With N12, we obtain for LuY$_{2}$Fe$_{3}$Co$_{6}$ (space group #166) (remark: doubtful: it includes the strain energy of another functional's geometry) a mixing energy relative to LuY$_{2}$Fe$_{9}$ and LuY$_{2}$Co$_{9}$ in the R$\bar{3}$m structure of -47.96 meV per atom.